First-principles data

Within r2SCAN meta-GGA, InNb12Sb3 (Pmmm) is found to have a single-crystal elastic constant C44 of 52.3 GPa, a single-crystal elastic constant C55 of 49.4 GPa and a single-crystal elastic constant C66 of 52.0 GPa.
C7H12N2O2 (P-1) was studied in r2SCAN+rVV10, where its single-crystal elastic constant C44 equals 9.3 GPa, its single-crystal elastic constant C55 equals 15.4 GPa, its single-crystal elastic constant C66 equals 7.2 GPa, its single-crystal elastic constant C14 equals 6.2 GPa, its single-crystal elastic constant C15 equals -9.0 GPa and its single-crystal elastic constant C16 equals -3.1 GPa.
Au2Nb4Ta3 (C2/m) was studied in r2SCAN meta-GGA, where its single-crystal elastic constant C11 equals 282 GPa, its single-crystal elastic constant C12 equals 171 GPa, its single-crystal elastic constant C13 equals 129 GPa, its single-crystal elastic constant C22 equals 250 GPa, its single-crystal elastic constant C23 equals 170 GPa and its single-crystal elastic constant C33 equals 271 GPa.
Nb2TaScC4 (P2/m) was studied in r2SCAN meta-GGA, where its single-crystal elastic constant C46 equals 26.5 GPa.
Within r2SCAN meta-GGA, CdHg2Cs3F9 (P-3m1) is found to have a single-crystal elastic constant C11 of 88.8 GPa, a single-crystal elastic constant C12 of 46.3 GPa, a single-crystal elastic constant C13 of 50.5 GPa, a single-crystal elastic constant C33 of 84.6 GPa, a single-crystal elastic constant C44 of 25.3 GPa and a single-crystal elastic constant C14 of -5.9 GPa.
Within r2SCAN+rVV10, CdAs2 (cadmium diarsenide) (Pna21) is found to have a single-crystal elastic constant C11 of 84.8 GPa, a single-crystal elastic constant C12 of 41.7 GPa, a single-crystal elastic constant C13 of 39.1 GPa, a single-crystal elastic constant C22 of 72.7 GPa, a single-crystal elastic constant C23 of 41.0 GPa and a single-crystal elastic constant C33 of 73.3 GPa.
Within r2SCAN meta-GGA, Ag2Cr2SiS6 (C2/m) is found to have a single-crystal elastic constant C11 of 141 GPa, a single-crystal elastic constant C12 of 34.3 GPa, a single-crystal elastic constant C13 of 37.1 GPa, a single-crystal elastic constant C22 of 118 GPa, a single-crystal elastic constant C23 of 11.0 GPa and a single-crystal elastic constant C33 of 162 GPa.
AgPd4Fe (Pmmm) was studied in r2SCAN meta-GGA, where its single-crystal elastic constant C44 equals 75.2 GPa, its single-crystal elastic constant C55 equals 24.6 GPa and its single-crystal elastic constant C66 equals 82.4 GPa.
VNbO4 (P21/c) was studied in r2SCAN+U, where its single-crystal elastic constant C44 equals 143 GPa, its single-crystal elastic constant C55 equals 98.4 GPa, its single-crystal elastic constant C66 equals 183 GPa, its single-crystal elastic constant C15 equals 24.7 GPa, its single-crystal elastic constant C25 equals -25.9 GPa and its single-crystal elastic constant C35 equals 11.2 GPa.
AlPO4 (aluminum phosphate) (C2) was studied in r2SCAN meta-GGA, where its single-crystal elastic constant C44 equals 10.3 GPa, its single-crystal elastic constant C55 equals 35.8 GPa, its single-crystal elastic constant C66 equals 24.5 GPa, its single-crystal elastic constant C15 equals -10.5 GPa, its single-crystal elastic constant C25 equals 5.8 GPa and its single-crystal elastic constant C35 equals -4.8 GPa.
Within r2SCAN meta-GGA, ZnCrO4 (zinc chromate) (P21/c) is found to have a single-crystal elastic constant C11 of 94.2 GPa, a single-crystal elastic constant C12 of 43.1 GPa, a single-crystal elastic constant C13 of 49.4 GPa, a single-crystal elastic constant C22 of 107 GPa, a single-crystal elastic constant C23 of 31.9 GPa and a single-crystal elastic constant C33 of 72.5 GPa.
Within r2SCAN+rVV10, NbCl4 (niobium tetrachloride) (C2/m) is found to have a single-crystal elastic constant C11 of 30.1 GPa, a single-crystal elastic constant C12 of 7.8 GPa, a single-crystal elastic constant C13 of 4.7 GPa, a single-crystal elastic constant C22 of 95.1 GPa, a single-crystal elastic constant C23 of 8.3 GPa and a single-crystal elastic constant C33 of 31.2 GPa.
Within r2SCAN meta-GGA, La2NiIn (P4/mmm) is found to have a single-crystal elastic constant C11 of 79.4 GPa, a single-crystal elastic constant C12 of 34.0 GPa, a single-crystal elastic constant C13 of 48.8 GPa, a single-crystal elastic constant C33 of 76.9 GPa, a single-crystal elastic constant C44 of 16.3 GPa and a single-crystal elastic constant C66 of 15.5 GPa.
Ir3TiSc2 (Cmmm) was studied in r2SCAN meta-GGA (remark: elastically unstable), where its single-crystal elastic constant C44 equals 78.4 GPa, its single-crystal elastic constant C55 equals 81.6 GPa and its single-crystal elastic constant C66 equals -62.8 GPa.
Within r2SCAN meta-GGA, BaLa2WO7 (P21/c) is found to have a single-crystal elastic constant C44 of 48.6 GPa, a single-crystal elastic constant C55 of 61.8 GPa, a single-crystal elastic constant C66 of 66.3 GPa, a single-crystal elastic constant C15 of -12.8 GPa, a single-crystal elastic constant C25 of -4.2 GPa and a single-crystal elastic constant C35 of -13.5 GPa.
Within r2SCAN meta-GGA, Sc6Te2S (C2/m) is found to have a single-crystal elastic constant C11 of 108 GPa, a single-crystal elastic constant C12 of 53.7 GPa, a single-crystal elastic constant C13 of 50.5 GPa, a single-crystal elastic constant C22 of 136 GPa, a single-crystal elastic constant C23 of 54.0 GPa and a single-crystal elastic constant C33 of 141 GPa.
Within r2SCAN+U, SnCoLa2O6 (P21/c) is found to have a single-crystal elastic constant C46 of 3.6 GPa.
InGa8 (I4/mmm) was studied in r2SCAN meta-GGA (remark: elastically unstable), where its single-crystal elastic constant C11 equals 70.2 GPa, its single-crystal elastic constant C12 equals 41.6 GPa, its single-crystal elastic constant C13 equals 56.1 GPa, its single-crystal elastic constant C33 equals 45.3 GPa, its single-crystal elastic constant C44 equals -5.0 GPa and its single-crystal elastic constant C66 equals 13.5 GPa.
AM-2 (K2TiSi3O9·H2O) was studied in r2SCAN meta-GGA, where its single-crystal elastic constant C44 equals 37.7 GPa, its single-crystal elastic constant C55 equals 34.2 GPa and its single-crystal elastic constant C66 equals 41.2 GPa.
Within r2SCAN meta-GGA, In2AuBaGe (I4mm) is found to have a single-crystal elastic constant C11 of 79.1 GPa, a single-crystal elastic constant C12 of 41.7 GPa, a single-crystal elastic constant C13 of 44.1 GPa, a single-crystal elastic constant C33 of 90.5 GPa, a single-crystal elastic constant C44 of 32.8 GPa and a single-crystal elastic constant C66 of 30.0 GPa.
ZnNa2Si2O6 (Fdd2) was studied in r2SCAN meta-GGA, where its single-crystal elastic constant C11 equals 109 GPa, its single-crystal elastic constant C12 equals 42.4 GPa, its single-crystal elastic constant C13 equals 49.2 GPa, its single-crystal elastic constant C22 equals 111 GPa, its single-crystal elastic constant C23 equals 46.6 GPa and its single-crystal elastic constant C33 equals 73.1 GPa.
TiAg2F7 (C2/c) was studied in r2SCAN meta-GGA, where its single-crystal elastic constant C44 equals 13.7 GPa, its single-crystal elastic constant C55 equals 22.3 GPa, its single-crystal elastic constant C66 equals 25.6 GPa, its single-crystal elastic constant C15 equals -17.2 GPa, its single-crystal elastic constant C25 equals -7.0 GPa and its single-crystal elastic constant C35 equals -7.0 GPa.
Al4Y4O11 (P1) was studied in r2SCAN meta-GGA, where its single-crystal elastic constant C45 equals 9.5 GPa, its single-crystal elastic constant C46 equals 0.3 GPa and its single-crystal elastic constant C56 equals 2.3 GPa.
GaIr4La2Si3 (P-4m2) was studied in r2SCAN meta-GGA, where its single-crystal elastic constant C11 equals 234 GPa, its single-crystal elastic constant C12 equals 154 GPa, its single-crystal elastic constant C13 equals 129 GPa, its single-crystal elastic constant C33 equals 252 GPa, its single-crystal elastic constant C44 equals 74.0 GPa and its single-crystal elastic constant C66 equals 52.7 GPa.